At the rev-vdW-DF2 level, orthorhombic PdIF (Pca2₁, #29) shows a magnetic moment of 0.00 μB per formula unit. According to r²SCAN+U, triclinic BaSr₃Co₄O₁₂ (P1, #1) has a net magnetic moment of 0.00 μB per formula unit. According to r2SCAN, monoclinic Cu₂MoO₆ (C2, #5) has a total spin moment of 0.00 μB/formula unit. At the PBE level, tetragonal CuFePt₃Ni₃ (P4̄m2, #115) (remark: another spin order may be lower) shows a total spin moment of 6.02 μB per formula unit.